RbDy2CuSe4 (Cmcm, #63) by DFT-r2SCAN (remark: 4f moments left out) → magnetic moment 0.00 μB/formula unit
GdCu9In2 (P4/mbm, #127) by PBE+U → magnetic moment 0.00 μB/formula unit
Ti3TaCo8 (R3m, #160) by DFT-PBEsol (remark: doubtful) → magnetic moment 0.84 μB/formula unit
Ca2InVO5 (Ima2) by PBE+U (remark: another spin order may be lower) → magnetic moment 2.00 μB/formula unit
CeRuPO (P4/nmm) by DFT-PBE → magnetic moment 1.02 μB/formula unit
Fe(OH)Br (C2/m) by r²SCAN+U+rVV10 → magnetic moment 0.00 μB/formula unit
Sr3NiBi3 (Cmce, #64) by DFT-PBE → magnetic moment 0.00 μB/formula unit
TiMn2S6 (C2/m, #12) by rVV10 (remark: other calculations of this phase find no net moment) → magnetic moment 5.83 μB/formula unit
Be2SiON2 (C2, #5) by DFT-r2SCAN → magnetic moment 0.00 μB/formula unit
Li2Co3VO8 (R-3m, #166) by PBE+U → magnetic moment 0.00 μB/formula unit
TiNiPt5 (P4/mmm, #123) by WC (remark: another spin order may be lower) → magnetic moment 1.22 μB/formula unit
PtAuAl4 (R-3m) by DFT-r2SCAN → magnetic moment 0.00 μB/formula unit
KCN (P1, #1) by DFT-r2SCAN → magnetic moment 0.00 μB/formula unit
BeAl2C2 (R-3m, #166) by DFT-r2SCAN → magnetic moment 0.00 μB/formula unit
KBa3MgSb3 (Pm, #6) by DFT-HSE06 → magnetic moment 0.00 μB/formula unit
Zn3TeO6 (R3, #146) by DFT-HSE06 → magnetic moment 0.00 μB/formula unit